Simulation summary

Ga2Al2PSb3 (Amm2) / PBEsol / lowest Γ-point phonon frequency excluding acoustic modes (imaginary reported as negative) 40.72 cm^-1 / lattice thermal conductivity at 300 K, averaged over x, y and z 15.39 W/(m K) / average lattice thermal conductivity of the isotopically pure crystal at 300 K 15.68 W/(m K)
cubic TiFe2Pb (Fm-3m) / BEEF-vdW / lowest Γ-point phonon frequency excluding acoustic modes (imaginary reported as negative) 193.0 cm^-1
kawazulite (Bi2Te2Se), +1.8% shear strain between [11-20] and [1-100] / HSE06+D3(BJ) / lowest Γ-point phonon frequency excluding acoustic modes (imaginary reported as negative) 41.15 cm^-1
tetragonal RhNiZn2 (P4/mmm) / r2SCAN / lowest Γ-point phonon frequency excluding acoustic modes (imaginary reported as negative) 87.80 cm^-1
orthorhombic Cu2SiS2Se (Imm2) / PET-OMAD-S (machine-learned potential) / lowest Γ-point phonon frequency excluding acoustic modes (imaginary reported as negative) 69.53 cm^-1
monoclinic InSe (C2/m) / HSE06+D3(BJ) / lowest Γ-point phonon frequency excluding acoustic modes (imaginary reported as negative) 38.63 cm^-1
hexagonal HfNiP (P-6m2) / r2SCAN / lowest Γ-point phonon frequency excluding acoustic modes (imaginary reported as negative) 131.4 cm^-1
monoclinic Hg4SSe3 (Cm) / Stillinger-Weber (force field) / lowest Γ-point phonon frequency excluding acoustic modes (imaginary reported as negative) 47.09 cm^-1
Ag3SO4F (P-43m), -2% uniaxial strain along [110] / HSE06 / lowest Γ-point phonon frequency excluding acoustic modes (imaginary reported as negative) 40.69 cm^-1
cubic ScLaAgCu (F-43m) / PET-OMat-S (machine-learned potential) / lowest Γ-point phonon frequency excluding acoustic modes (imaginary reported as negative) 55.59 cm^-1
KRbAg2O4 (Amm2) / r2SCAN / lowest Γ-point phonon frequency excluding acoustic modes (imaginary reported as negative) 68.61 cm^-1 / mean clamped-ion dielectric constant 3.860 / mean long-wavelength refractive index 1.965
orthorhombic TlInS (Cmcm) / r2SCAN / lowest Γ-point phonon frequency excluding acoustic modes (imaginary reported as negative) 27.18 cm^-1
CaAuSb (P63mc), -2.4% uniaxial strain along [1-100] / r2SCAN / lowest Γ-point phonon frequency excluding acoustic modes (imaginary reported as negative) 46.63 cm^-1
trigonal SrGaAs (P3m1) / PBEsol / lowest Γ-point phonon frequency excluding acoustic modes (imaginary reported as negative) 120.1 cm^-1
tetragonal Si5CGe4 (I-4m2) / MACE-MPA-0 (machine-learned potential) / lowest Γ-point phonon frequency excluding acoustic modes (imaginary reported as negative) 72.59 cm^-1
cubic Ca2AuAs (Fm-3m) / optB88-vdW / lowest Γ-point phonon frequency excluding acoustic modes (imaginary reported as negative) 72.15 cm^-1